According to MS-B86bl, P2Sb2SiSnZn2 in P1, No. 1 has a conventional cell volume of 199.5 Å³ and a number of atoms in the cell of 8.

According to DFT-r2SCAN, Sr(BrO3)2·H2O in C2/c, No. 15 has a conventional cell volume (Z = 4) of 632.6 Å³.